DFT results

With DFT-r2SCAN, we obtain for VNi₁₂As₃ [P4/mmm] a site moments (V) of 0.25 μB.
Calculations on Ta5Mo4Co [P4/mmm] with DFT-r2SCAN yield a site moments (Co) of 1.56 μB.
With DFT-r2SCAN, we obtain for YNb₂Fe₉ [R3̄m] a site moments (Y) of -0.30 μB and a site moments (Nb) of -0.89 μB.
Calculations on Tl4Ce3ScS8 [R-3m] with r2SCAN+rVV10 yield a site moments (Ce) of 0.98 μB.
Calculations on Cs₃K₂HgF₉ [P3̄m1] with DFT-r2SCAN yield a site moments (Hg) of 0.55 μB.
With DFT-r2SCAN, we obtain for NiCoSb2S2 [P21] a site moments (Ni) of 0.53 μB and a site moments (Co) of 0.64 μB.
Calculations on Y₄CBiSb [Cmcm] with r2SCAN+rVV10 yield a site moments (C) of -0.05 μB.
With DFT-r2SCAN, we obtain for Ca₅Al [Pnma] a site moments (Al) of 0.12 μB.
With DFT-r2SCAN, we obtain for RbAgRu₂O₈ [C2/m] a site moments (Ag) of -0.07 μB and a site moments (Ru) of 0.41 μB.
Calculations on Na₃InCr₂S₆ [C2/m] with DFT-r2SCAN yield a site moments (In) of 0.03 μB and a site moments (Cr) of 2.82 μB.
With r2SCAN+rVV10, we obtain for K4Ce3ThSe8 [R-3m] a site moments (Ce) of 1.11 μB and a site moments (Th) of 0.05 μB.
With DFT-r2SCAN, we obtain for LaY₄Mg₅ [P4/mmm] a site moments (La) of -0.11 μB.